First-principles data

Task: estimate the r²SCAN result for CsCu2F7 [P2/c].
Answer: unit-cell volume (Z = 2) 282.8 Å³

Q: What does r²SCAN give for rhombohedral La6CrO12 [R-3]?
A: The unit-cell volume (hexagonal axes) is 891.5 Å³ and the number of atoms in the cell is 57.

Task: estimate the HSE06 result for triclinic InGa5Al2O12 [P1].
Answer: unit-cell volume 199.8 Å³ and number of formula units Z 1

Q: What does r²SCAN+U give for tetragonal WO3 [P4/ncc]?
A: The unit-cell volume (16 atoms) is 216.5 Å³.

Q: What does PET-OMat-S (machine-learned potential) give for tetragonal CePtSi [I41md]?
A: The unit-cell volume (Z = 4) is 250.9 Å³ and the volume per atom is 20.91 Å³.

Q: What does r²SCAN give for cubic Cu4CdSn [F-43m]?
A: The unit-cell volume (24 atoms) is 349.7 Å³ and the volume per atom is 14.57 Å³.

Q: What does WC give for cubic CaTiS3 [Pm-3m]?
A: The unit-cell volume (Z = 1) is 102.8 Å³.

Q: What does SevenNet-0 (machine-learned potential) give for EuHBr [P4/nmm]?
A: The unit-cell volume is 127.1 Å³, the number of atoms in the cell is 6 and the volume per atom is 21.18 Å³.